Simulation summary

compound, symmetry, case, functional, remark, result
NbTiN, P4/nmm, in the unit cell of NbCrN, r2SCAN, -, DOS within ~0.2 eV of EF 0.740 states/eV per atom; C11 494.7 GPa; C12 282.2 GPa; C13 333.7 GPa; C44 134.0 GPa
Ir₅Al, P4/mmm, in the unit cell of Au₅Al, MS-B86bl, -, DOS within ~0.2 eV of EF 1.300 states/eV per atom
Ni₅Ge, -, "(100) film, ~11 Å thick", r2SCAN, -, DOS within ~0.2 eV of EF 0.891 states/eV per atom; spin polarization P close to the Fermi level -56.70 %; largest local spin magnetic moment μ_spin 0.595 μ_B
Y₂PtIn, P4/mmm, "(110) surface, 5.0 Å thick film", rMS-RPBEl, -, DOS within ~0.2 eV of EF 0.863 states/eV per atom
ScZrIrAg, F4̄3m, -, optB88-vdW, -, DOS within ~0.2 eV of EF 0.830 states/eV per atom; average vF 3.199 10⁵ m/s
PdTe₅, C2/m, "(001) biaxial strain, ε = -2%", PBEsol, doubtful: it relaxed to a cell whose proportions differ from the given one's by over 8%, "DOS within ~0.2 eV of EF 0.354 states/eV per atom; E_strained − E_unstrained 4.959 meV atom⁻¹; average in-plane normal stress (+ tensile, − compressive) -1.274 GPa"
Cd₃PbS₃Se, P4/mmm, -, vdW-DF2, -, DOS within ~0.2 eV of EF 0.147 states/eV per atom
TiVO₃, P2₁/m, -, PBEsol, -, DOS within ~0.2 eV of EF 0.463 states/eV per atom; spin polarization P close to the Fermi level 19.16 %; largest local spin magnetic moment μ_spin 0.185 μ_B
Sc₂MnCdC, P4/mmm, in the unit cell of Sc₂MnAuC, r2SCAN, doubtful, DOS within ~0.2 eV of EF 0.574 states/eV per atom
TaAu₅, C2/m, -, LDA, -, DOS within ~0.2 eV of EF 0.457 states/eV per atom
Au₂SnSb₂, R3̄m, "(0001) surface, 8.0 Å thick film", HSE06, -, DOS within ~0.2 eV of EF 0.731 states/eV per atom
PtNO₂F₆, Cmmm, 4.5 GPa, rVV10, -, DOS within ~0.2 eV of EF 0.627 states/eV per atom; spin polarization P close to the Fermi level -70.83 %; largest local spin magnetic moment μ_spin 0.393 μ_B
TiAgAl₃, P3m1, in the unit cell of TiCuAl₃, PBEsol, -, DOS within ~0.2 eV of EF 0.586 states/eV per atom; direction-averaged Drude plasma frequency 4.561 eV; in-plane Drude plasma frequency 3.857 eV; unscreened plasma frequency along c 5.715 eV; directionally averaged resistivity–mean free path product 11.38 10⁻¹⁶ Ω m²; product of resistivity and electron mean free path in the ab plane 15.30 10⁻¹⁶ Ω m²
Ti2NbRuN4, P-6m2, -, r2SCAN+D3(BJ)-ATM, -, DOS within ~0.2 eV of EF 0.492 states/eV per atom
TiNi₂Pb, Fm3̄m, in the unit cell of TiNi₂Sn, optB88-vdW, -, DOS within ~0.2 eV of EF 0.636 states/eV per atom; average vF 3.312 10⁵ m/s; largest local spin magnetic moment μ_spin 0.000 μ_B
Mn₇Ni, Pmmm, "+4.5% equibiaxial strain in (001), other strain components zero", r2SCAN, "doubtful: the cells may be in different spin or electronic states, so their differences needn't come from the stated change", DOS within ~0.2 eV of EF 0.886 states/eV per atom; spin polarization P close to the Fermi level 11.76 %; largest local spin magnetic moment μ_spin 3.167 μ_B